Calculated properties

- Na3SbS4 (space group Pban): r²SCAN unit cell volume (16 atoms) 416.6 Å³
- PdS2O7 (space group P63/m): vdW-DF-cx cell volume 1226 Å³, number of formula units Z 6
- Cd4SnS3Te2 (space group R3m): rev-vdW-DF2 unit cell volume (hexagonal axes) 723.1 Å³, number of formula units Z 3, volume per atom 24.10 Å³
- GdMoO4 (space group I41/amd): r2SCAN+U unit cell volume (Z = 4) 354.2 Å³, volume per atom 14.76 Å³
- MgBi2O6 (space group C2/m): DFT-LDA cell volume 243.4 Å³, number of atoms in the cell 18
- CaMg2Sb2 (space group C2/m): GGA-PBEsol conventional cell volume (Z = 2) 278.6 Å³
- Nb2Ru3Al (space group Cmmm): r²SCAN volume of the conventional unit cell 179.4 Å³, number of formula units Z 2
- Sc5Si3 (space group P63/mcm): GGA-PBE conventional cell volume 314.7 Å³, number of formula units Z 2, volume per atom 19.67 Å³
- Ge6Se5Te (space group C2/m): PET-OMat-S (machine-learned potential) conventional cell volume (Z = 2) 577.1 Å³
- CdCu4S5 (space group I-4): r²SCAN volume of the unit cell 372.6 Å³, number of atoms in the cell 20
- AgCrO3F (space group C2/m): r2SCAN+rVV10 unit cell volume 329.0 Å³, number of atoms in the cell 24
- Ni2ZrGe (space group P63/mmc): r²SCAN unit cell volume 113.9 Å³, number of atoms in the cell 8